First-principles data

Substitutional Sn on the Si site in amorphous Si4N2O5 (mean over sites) was studied in DFT-HSE06 (remark: this method missed its lab check in oxides; a learned potential made the glass; HSE06 spreads holes too much in silica; only 1 of 6 sites gave a value), where its vertical defect level above Ev, charge state +1 to 0 equals 1.00 eV and its EC − Et, vertical transition +1 → 0 equals 4.61 eV.
Within DFT-HSE06, substitutional As on the Te site in amorphous TeO2 (mean over sites) (remark: this method missed its lab check; a learned potential made the glass) is found to have a vertical defect level above Ev, charge state 0 to +1 of 0.10 eV, an EC − Et, vertical transition 0 → +1 of 3.81 eV, a vertical defect level above Ev, charge state 0 to -1 of 2.48 eV and an EC − Et, vertical transition 0 → -1 of 1.44 eV.
A Cu interstitial in amorphous Hf2Si2N2O5 (mean over sites) was studied in DFT-HSE06 (remark: this method missed its lab check in oxides; a learned potential made the glass), where its vertical defect level above Ev, charge state -1 to 0 equals 1.46 eV and its EC − Et, vertical transition -1 → 0 equals 2.93 eV.
Within DFT-HSE06, substitutional Sc on the La site in amorphous La2O3 (mean over sites) (remark: this method missed its lab check; a learned potential made the glass; only 1 of 6 sites gave a value) is found to have a vertical defect level above Ev, charge state 0 to +1 of -0.14 eV, an EC − Et, vertical transition 0 → +1 of 4.77 eV, a vertical defect level above Ev, charge state -1 to 0 of 2.89 eV and an EC − Et, vertical transition -1 → 0 of 1.81 eV.